First-principles data

DFT (r2SCAN) predicts that Ca2SeS (R-3m) has a vibrational Helmholtz free energy at 50 K of 32 meV atom⁻¹, a vibrational Helmholtz free energy at 100 K of 29 meV atom⁻¹, a vibrational Helmholtz free energy at 200 K of 13 meV atom⁻¹, a vibrational Helmholtz free energy at 298 K of -15 meV atom⁻¹, a vibrational Helmholtz free energy at 600 K of -142 meV atom⁻¹ and a vibrational Helmholtz free energy at 1000 K of -370 meV atom⁻¹.

DFT (r2SCAN) gives ZrMn2 (P63/mmc) a vibrational Helmholtz free energy at 50 K of 33 meV atom⁻¹, a vibrational Helmholtz free energy at 100 K of 31 meV atom⁻¹, a vibrational Helmholtz free energy at 200 K of 15 meV atom⁻¹, a vibrational Helmholtz free energy at 298 K of -12 meV atom⁻¹, a vibrational Helmholtz free energy at 600 K of -136 meV atom⁻¹ and a vibrational Helmholtz free energy at 1000 K of -360 meV atom⁻¹.

r2SCAN+rVV10 predicts that alpha-Cs3Sb2Cl9 (P-3m1) has a vibrational Helmholtz free energy at 50 K of 18 meV atom⁻¹, a vibrational Helmholtz free energy at 100 K of 9 meV atom⁻¹, a vibrational Helmholtz free energy at 200 K of -22 meV atom⁻¹, a vibrational Helmholtz free energy at 298 K of -66 meV atom⁻¹, a vibrational Helmholtz free energy at 600 K of -243 meV atom⁻¹ and a vibrational Helmholtz free energy at 1000 K of -537 meV atom⁻¹.

r2SCAN+U gives triclinic SrZnNi(PO4)2 (P-1) a vibrational Helmholtz free energy at 50 K of 84 meV atom⁻¹, a vibrational Helmholtz free energy at 100 K of 83 meV atom⁻¹, a vibrational Helmholtz free energy at 200 K of 74 meV atom⁻¹, a vibrational Helmholtz free energy at 298 K of 59 meV atom⁻¹, a vibrational Helmholtz free energy at 600 K of -21 meV atom⁻¹ and a vibrational Helmholtz free energy at 1000 K of -178 meV atom⁻¹.

DFT (r2SCAN) gives monoclinic MgV2O6 (C2/m) a vibrational Helmholtz free energy at 50 K of 77 meV atom⁻¹, a vibrational Helmholtz free energy at 100 K of 76 meV atom⁻¹, a vibrational Helmholtz free energy at 200 K of 67 meV atom⁻¹, a vibrational Helmholtz free energy at 298 K of 52 meV atom⁻¹, a vibrational Helmholtz free energy at 600 K of -28 meV atom⁻¹ and a vibrational Helmholtz free energy at 1000 K of -189 meV atom⁻¹.

r2SCAN+U gives tetragonal BiCrSbO6 (P42nm) a vibrational Helmholtz free energy at 50 K of 65 meV atom⁻¹, a vibrational Helmholtz free energy at 100 K of 63 meV atom⁻¹, a vibrational Helmholtz free energy at 200 K of 55 meV atom⁻¹, a vibrational Helmholtz free energy at 298 K of 38 meV atom⁻¹, a vibrational Helmholtz free energy at 600 K of -48 meV atom⁻¹ and a vibrational Helmholtz free energy at 1000 K of -218 meV atom⁻¹.

r2SCAN+rVV10 predicts that hexagonal K6InTe4Cl (P63mc) has a vibrational Helmholtz free energy at 50 K of 16 meV atom⁻¹, a vibrational Helmholtz free energy at 100 K of 8 meV atom⁻¹, a vibrational Helmholtz free energy at 200 K of -23 meV atom⁻¹, a vibrational Helmholtz free energy at 298 K of -66 meV atom⁻¹, a vibrational Helmholtz free energy at 600 K of -243 meV atom⁻¹ and a vibrational Helmholtz free energy at 1000 K of -537 meV atom⁻¹.

DFT (r2SCAN) gives CdAu2F8 (P4/mcc) a vibrational Helmholtz free energy at 50 K of 49 meV atom⁻¹, a vibrational Helmholtz free energy at 100 K of 45 meV atom⁻¹, a vibrational Helmholtz free energy at 200 K of 30 meV atom⁻¹, a vibrational Helmholtz free energy at 298 K of 5 meV atom⁻¹, a vibrational Helmholtz free energy at 600 K of -111 meV atom⁻¹ and a vibrational Helmholtz free energy at 1000 K of -320 meV atom⁻¹.

r2SCAN+U gives orthorhombic Li2NiO2 a vibrational Helmholtz free energy at 50 K of 78 meV atom⁻¹, a vibrational Helmholtz free energy at 100 K of 77 meV atom⁻¹, a vibrational Helmholtz free energy at 200 K of 72 meV atom⁻¹, a vibrational Helmholtz free energy at 298 K of 61 meV atom⁻¹, a vibrational Helmholtz free energy at 600 K of -8 meV atom⁻¹ and a vibrational Helmholtz free energy at 1000 K of -153 meV atom⁻¹.

DFT (r2SCAN) gives rhombohedral CaCN2 (R-3m) a vibrational Helmholtz free energy at 50 K of 102 meV atom⁻¹, a vibrational Helmholtz free energy at 100 K of 101 meV atom⁻¹, a vibrational Helmholtz free energy at 200 K of 93 meV atom⁻¹, a vibrational Helmholtz free energy at 298 K of 78 meV atom⁻¹, a vibrational Helmholtz free energy at 600 K of 0.0 meV atom⁻¹ and a vibrational Helmholtz free energy at 1000 K of -153 meV atom⁻¹.

DFT (r2SCAN) gives monoclinic TiSn(PO4)2 (P21/m) a vibrational Helmholtz free energy at 50 K of 89 meV atom⁻¹, a vibrational Helmholtz free energy at 100 K of 87 meV atom⁻¹, a vibrational Helmholtz free energy at 200 K of 79 meV atom⁻¹, a vibrational Helmholtz free energy at 298 K of 64 meV atom⁻¹, a vibrational Helmholtz free energy at 600 K of -12 meV atom⁻¹ and a vibrational Helmholtz free energy at 1000 K of -164 meV atom⁻¹.

DFT (r2SCAN) predicts that monoclinic Ca2HoTaO6 (P21/c) has a vibrational Helmholtz free energy at 50 K of 59 meV atom⁻¹, a vibrational Helmholtz free energy at 100 K of 58 meV atom⁻¹, a vibrational Helmholtz free energy at 200 K of 47 meV atom⁻¹, a vibrational Helmholtz free energy at 298 K of 29 meV atom⁻¹, a vibrational Helmholtz free energy at 600 K of -65 meV atom⁻¹ and a vibrational Helmholtz free energy at 1000 K of -246 meV atom⁻¹.

r2SCAN+rVV10 predicts that MnGeSe3 (P21/m) has a vibrational Helmholtz free energy at 50 K of 26 meV atom⁻¹, a vibrational Helmholtz free energy at 100 K of 21 meV atom⁻¹, a vibrational Helmholtz free energy at 200 K of -2 meV atom⁻¹, a vibrational Helmholtz free energy at 298 K of -36 meV atom⁻¹, a vibrational Helmholtz free energy at 600 K of -184 meV atom⁻¹ and a vibrational Helmholtz free energy at 1000 K of -439 meV atom⁻¹.

DFT (r2SCAN) predicts that Ag2TeO3 (P21/c) has a vibrational Helmholtz free energy at 50 K of 42 meV atom⁻¹, a vibrational Helmholtz free energy at 100 K of 36 meV atom⁻¹, a vibrational Helmholtz free energy at 200 K of 13 meV atom⁻¹, a vibrational Helmholtz free energy at 298 K of -18 meV atom⁻¹, a vibrational Helmholtz free energy at 600 K of -156 meV atom⁻¹ and a vibrational Helmholtz free energy at 1000 K of -396 meV atom⁻¹.

DFT (r2SCAN) gives trigonal Ba5Pt2O9 (P321) a vibrational Helmholtz free energy at 50 K of 49 meV atom⁻¹, a vibrational Helmholtz free energy at 100 K of 46 meV atom⁻¹, a vibrational Helmholtz free energy at 200 K of 31 meV atom⁻¹, a vibrational Helmholtz free energy at 298 K of 7 meV atom⁻¹, a vibrational Helmholtz free energy at 600 K of -105 meV atom⁻¹ and a vibrational Helmholtz free energy at 1000 K of -311 meV atom⁻¹.

r2SCAN+U gives NaUI4Cl2 (C2) a vibrational Helmholtz free energy at 50 K of 15 meV atom⁻¹, a vibrational Helmholtz free energy at 100 K of 4 meV atom⁻¹, a vibrational Helmholtz free energy at 200 K of -32 meV atom⁻¹, a vibrational Helmholtz free energy at 298 K of -80 meV atom⁻¹, a vibrational Helmholtz free energy at 600 K of -271 meV atom⁻¹ and a vibrational Helmholtz free energy at 1000 K of -583 meV atom⁻¹.